Calculated properties

| Formula | Space group | Functional | Remark | Result |
|---|---|---|---|---|
| tetragonal Ti2Al3 | No. 139 | PET-OMat-S (machine-learned potential) | - | unit cell volume 162.1 Å³; number of atoms in the cell 10; volume per atom 16.21 Å³ |
| tetragonal Zr4AuGe | No. 124 | PET-OMat-S (machine-learned potential) | - | unit cell volume 249.6 Å³; number of atoms in the cell 12 |
| triclinic CsAuS2O8 | No. 2 | HSE | - | unit cell volume (Z = 1) 201.6 Å³ |
| monoclinic ScRh6C2S2 | No. 6 | GGA-PBEsol | - | unit cell volume 143.5 Å³; number of formula units Z 1; volume per atom 13.04 Å³ |
| perovskite KZnF3 | Pm-3m | PET-OMAD-S (machine-learned potential) | - | unit cell volume (5 atoms) 66.62 Å³ |
| tetragonal Cu8Al | No. 139 | GFN1-xTB (tight binding) | - | unit cell volume 260.6 Å³; number of formula units Z 2 |
| wurtzite ZnS | No. 186 | r²SCAN | - | unit cell volume (4 atoms) 78.36 Å³ |
| monoclinic AsPTe3 | No. 12 | r2SCAN+D3(BJ) | - | unit cell volume (Z = 4) 558.3 Å³ |
| tetragonal Fe2Co3Cu3 | No. 99 | PET-OMat-S (machine-learned potential) | - | unit cell volume 91.58 Å³; number of atoms in the cell 8 |
| BeZn2Te3 | Cmc21 | GGA-PBEsol | - | unit cell volume (24 atoms) 618.1 Å³ |
| Mg6Al3BS12 | Pm | GGA-PBE | - | unit cell volume (22 atoms) 447.7 Å³; volume per atom 20.35 Å³ |
| monoclinic C15H19AuClN3O | No. 4 | r2SCAN+rVV10 | - | unit cell volume (80 atoms) 787.2 Å³ |
| monoclinic MgZn2AsClI2 | No. 6 | GGA-PBEsol | - | unit cell volume 204.8 Å³; number of formula units Z 1; volume per atom 29.25 Å³ |
| Co2PdPtNi8 | C2/m | GGA-PBEsol | doubtful: it relaxed to a cell whose proportions differ from the given one's by over 8% | unit cell volume 269.6 Å³; number of formula units Z 2 |
| trigonal TaMoN2 | No. 164 | MACE-MPA-0 (machine-learned potential) | - | unit cell volume (12 atoms) 126.0 Å³ |
| tetragonal Ca2MnCoSi2 | No. 115 | r²SCAN | - | unit cell volume 116.3 Å³; number of atoms in the cell 6 |
| monoclinic Tl3TeBr | No. 12 | WC | - | unit cell volume (20 atoms) 702.0 Å³ |
| monoclinic Ag5PS4ICl | No. 6 | GGA-PBE | - | unit cell volume (Z = 1) 281.8 Å³ |
| Zr2Cu7 | C2/m | r²SCAN | - | unit cell volume 247.5 Å³; number of atoms in the cell 18; volume per atom 13.75 Å³ |
| orthorhombic MgPtO3 | No. 63 | GGA-PBEsol | - | unit cell volume (20 atoms) 202.2 Å³; volume per atom 10.11 Å³ |
| monoclinic Y2Mn2Cm2O5Te2F2 | No. 5 | r²SCAN | - | unit cell volume (60 atoms) 1033 Å³; volume per atom 17.21 Å³ |
| cubic MnRhZn6 | No. 225 | MACE-MPA-0 (machine-learned potential) | - | unit cell volume (Z = 4) 448.6 Å³ |
| cubic TiO2 | No. 227 | GFN1-xTB (tight binding) | - | unit cell volume 508.5 Å³; number of atoms in the cell 24; volume per atom 21.19 Å³ |
| rhombohedral MnFeC2O6 | No. 148 | MACE-MPA-0 (machine-learned potential) | - | unit cell volume (hexagonal axes, 30 atoms) 318.6 Å³ |
| AgGaS2 | P3m1 | PET-OMat-S (machine-learned potential) | - | unit cell volume (Z = 1) 77.82 Å³ |
| cubic RbO4I | No. 216 | AM05 | - | unit cell volume 607.2 Å³; number of atoms in the cell 24 |
| Hf4MoSi3 | I4/mcm | SevenNet-0 (machine-learned potential) | - | unit cell volume (Z = 4) 553.4 Å³ |
| monoclinic LaY2Lu3N6 | No. 12 | PET-MAD-S 1.6 (machine-learned potential) | - | unit cell volume 348.3 Å³; number of formula units Z 2 |
| rhombohedral Sr2BiI | No. 166 | r2SCAN+rVV10 | - | unit cell volume (hexagonal axes) 483.2 Å³; number of atoms in the cell 12; volume per atom 40.27 Å³ |
| rhombohedral LiLuZnWO6 | No. 146 | HSE | - | unit cell volume (hexagonal axes) 344.4 Å³; number of formula units Z 3 |
| tetragonal Sc3PtNi2 | No. 123 | vdW-DF | - | unit cell volume (Z = 1) 101.2 Å³ |
| tetragonal La6InSb | No. 123 | r²SCAN | - | unit cell volume (Z = 1) 256.9 Å³ |